{"formula": "film of BaSi6 on CdZnTe2(001)", "xc": "r2SCAN meta-GGA", "interface energy [J/m²]": -0.93}
{"formula": "film of EuSi2 on 6H-SiC(000-1)", "xc": "r2SCAN meta-GGA", "interface energy [J/m²]": 1.96}
{"formula": "film of Be4B on Ge(110)", "xc": "r2SCAN meta-GGA", "interface energy [J/m²]": 1.37}
{"formula": "film of IrSi on BP(001)", "xc": "r2SCAN meta-GGA", "interface energy [J/m²]": 1.06}
{"formula": "Y3Si5 on InAs(110)", "xc": "r2SCAN meta-GGA", "interface energy [J/m²]": -0.18}
{"formula": "film of Os on CdSe(10-10)", "xc": "r2SCAN meta-GGA", "interface energy [J/m²]": 2.09}
{"formula": "film of W on AlGaSb2(110)", "xc": "r2SCAN meta-GGA", "interface energy [J/m²]": 1.55}
{"formula": "film of LaGe on c-BN(110)", "xc": "r2SCAN meta-GGA", "interface energy [J/m²]": 3.05}
{"formula": "TaRh3 on Ge(111)", "xc": "r2SCAN meta-GGA", "interface energy [J/m²]": 0.89}
{"formula": "film of ZrIr3 on AlGaSb2(001)", "xc": "r2SCAN meta-GGA", "interface energy [J/m²]": 0.72}
{"formula": "film of TaRh3 on 6H-SiC(0001)", "xc": "r2SCAN meta-GGA", "interface energy [J/m²]": 1.02}
{"formula": "film of TiSb2 on Si(111)", "xc": "r2SCAN meta-GGA", "interface energy [J/m²]": 1.09}
{"formula": "film of Ta2Ni on 4H-SiC(0001)", "xc": "r2SCAN meta-GGA", "interface energy [J/m²]": 1.20}
{"formula": "film of Y5Ge3 on α-Ga2O3(0001)", "xc": "r2SCAN meta-GGA", "interface energy [J/m²]": -4.02}
{"formula": "film of NiSi on Si(100), with segregated Sb", "xc": "r2SCAN meta-GGA", "interface energy [J/m²]": 1.39}
{"formula": "film of Pd5In3 on Ga2AsSb(001)", "xc": "r2SCAN meta-GGA", "interface energy [J/m²]": 0.55}
{"formula": "film of MoP on GaN(10-10)", "xc": "r2SCAN meta-GGA", "interface energy [J/m²]": 2.30}
{"formula": "film of Lu3Si5 on CdSe(0001)", "xc": "r2SCAN meta-GGA", "interface energy [J/m²]": -1.05}
{"formula": "film of ErSi on CdS(0001)", "xc": "r2SCAN meta-GGA", "interface energy [J/m²]": -1.51}
{"formula": "YB12 on H-terminated diamond(111)", "xc": "r2SCAN meta-GGA", "interface energy [J/m²]": 1.58}
{"formula": "film of ErAs on Cd2SeTe(110)", "xc": "r2SCAN meta-GGA", "interface energy [J/m²]": -0.147}
{"formula": "film of Ti5Si3 on α-Ga2O3(11-20)", "xc": "r2SCAN meta-GGA", "interface energy [J/m²]": -2.50}
{"formula": "film of Zr5Si3 on Si(111), with segregated La", "xc": "r2SCAN meta-GGA", "interface energy [J/m²]": 0.68}
{"formula": "film of TiCu2Al on ZnO(0001)", "xc": "r2SCAN meta-GGA", "interface energy [J/m²]": -1.37}